{"formula": "Lu3C2H", "sg": "Immm, No. 71", "xc": "r2SCAN meta-GGA", "number of 5d electrons per lutetium atom in filled states": 1.9, "number of 4f electrons per lutetium atom in filled states": 14, "lutetium 4f band centre (filled states only, Fermi level at zero) [eV]": -3.97, "number of 2p electrons per carbon atom in filled states": 3.4, "carbon 2p band centre (filled states only, Fermi level at zero) [eV]": -1.73, "number of 1s electrons per hydrogen atom in filled states": 1.2}